First-principles data

[r2SCAN+rVV10] non-crystalline Ge₁₅Sb₁₀Te₇₅ (at.%) (remark: a learned potential made the glass): density (d) = 5.668 g cm⁻³, Young's modulus = 21.746 GPa, average CN = 2.563, mean nearest-neighbour bond distance = 2.781 Å, formation energy = 0.058 eV/atom
[HSE06] Sr₂CaMgZn₂N₄ (Amm2): theoretical density = 4.178 g cm⁻³, mean NN distance = 2.039 Å, lattice parameter along the a axis = 5.193 Å, lattice parameter b = 5.206 Å, c-axis length = 12.54 Å, average bond length from Ca to its 5 closest atoms = 2.575 Å
[r2SCAN+U] Fe2GeO4 (Fd-3m): theoretical density = 5.50 g cm⁻³, energy relative to the most stable decomposition products = -43 meV/atom [expt.: density 5.51 g/cm³ (spinel, X-ray density, natural brunogeierite)]
[r2SCAN] a-Fe₅₅Al₂₀B₂₅ (at.%) (remark: a learned potential made the glass): mass per unit volume = 6.06 g cm⁻³
[r2SCAN+rVV10] Sc₄SbS₂ (Cmcm): theoretical density = 4.29 g cm⁻³, energy relative to the most stable decomposition products = 17 meV/atom, atomization energy per atom = 5.30 eV/atom, N(E_F) = 0.37 per eV per atom
[PBEsol] TiVPbC (P3̄m1): theoretical density = 9.06 g cm⁻³, energy relative to the most stable decomposition products = 80 meV/atom, N(E_F) = 0.54 per eV per atom
[r2SCAN] GaRh₃O₆ (Pc): theoretical density = 7.59 g cm⁻³, atomization energy per atom = 4.79 eV/atom
[r2SCAN] GaNbO₂ (P2₁/m): theoretical density = 5.99 g cm⁻³, energy relative to the most stable decomposition products = 211 meV/atom, atomization energy per atom = 5.63 eV/atom, N(E_F) = 0.26 per eV per atom
[r2SCAN] LiMn₂Al (F4̄3m): theoretical density = 4.26 g cm⁻³, energy relative to the most stable decomposition products = 3 meV/atom, atomization energy per atom = 3.08 eV/atom, N(E_F) = 0.40 per eV per atom
[r2SCAN] Lu₃HfAs₄ (Cmmm): theoretical density = 9.54 g cm⁻³, energy relative to the most stable decomposition products = 5 meV/atom, atomization energy per atom = 5.41 eV/atom, N(E_F) = 0.20 per eV per atom
[r2SCAN] YPtGa₃ (Pnma): theoretical density = 8.77 g cm⁻³, energy relative to the most stable decomposition products = 41 meV/atom, atomization energy per atom = 4.46 eV/atom, N(E_F) = 0.35 per eV per atom
[r2SCAN+rVV10] MgGeTe₂ (P6₃mc): theoretical density = 4.592 g cm⁻³, mean NN distance = 2.793 Å, lattice parameter along the a axis = 4.296 Å, c-axis length = 15.93 Å, average distance from the Te site to the atoms in its nearest-neighbour shell = 2.805 Å
[r2SCAN] MnCo₄Ir₂B₅ (P3̄m1): theoretical density = 10.48 g cm⁻³, energy relative to the most stable decomposition products = 229 meV/atom, atomization energy per atom = 5.70 eV/atom, N(E_F) = 0.37 per eV per atom
[r2SCAN] Co₁₀SnB₃ (Fm3̄m): theoretical density = 8.59 g cm⁻³, energy relative to the most stable decomposition products = 81 meV/atom, atomization energy per atom = 4.98 eV/atom, N(E_F) = 0.95 per eV per atom
[r2SCAN] KCuZrTeSe₂ (Cmcm): theoretical density = 4.90 g cm⁻³, energy relative to the most stable decomposition products = 13 meV/atom, atomization energy per atom = 4.15 eV/atom
[r2SCAN] Sr₂MnGaO₅ (Ima2): theoretical density = 5.27 g cm⁻³, energy relative to the most stable decomposition products = 2 meV/atom, atomization energy per atom = 5.25 eV/atom
[r2SCAN] La3Al11 (Immm): theoretical density = 4.04 g cm⁻³, energy relative to the most stable decomposition products = -2 meV/atom, atomization energy per atom = 4.09 eV/atom, N(E_F) = 0.25 per eV per atom
[r2SCAN] CaSn₂S₃ (I4/mmm): theoretical density = 4.27 g cm⁻³
[r2SCAN+rVV10] amorphous Sb40Ge25Te35 (remark: a learned potential made the glass): density (d) = 5.806 g cm⁻³, Young's modulus = 28.992 GPa, average CN = 2.977, mean nearest-neighbour bond distance = 2.771 Å, formation energy = 0.081 eV/atom
[r2SCAN] Zn₅In₂S₈ (I4̄m2): theoretical density = 4.17 g cm⁻³, energy relative to the most stable decomposition products = 27 meV/atom, atomization energy per atom = 3.25 eV/atom
[r2SCAN+U] BaRu₂O₈ (C2/m): theoretical density = 4.30 g cm⁻³, energy relative to the most stable decomposition products = 181 meV/atom
[r2SCAN] Sr₂ScIn₂GaO₈ (Pmc2₁), spin polarization neglected: theoretical density = 6.14 g cm⁻³, atomization energy per atom = 5.30 eV/atom
[r2SCAN] Ti₂FeCoSi (R3m): theoretical density = 6.28 g cm⁻³, energy relative to the most stable decomposition products = 186 meV/atom, atomization energy per atom = 5.08 eV/atom, N(E_F) = 0.55 per eV per atom
[r2SCAN+rVV10] yttrium monocarbide (Cc): theoretical density = 4.90 g cm⁻³, energy relative to the most stable decomposition products = 27 meV/atom, atomization energy per atom = 6.48 eV/atom, N(E_F) = 0.30 per eV per atom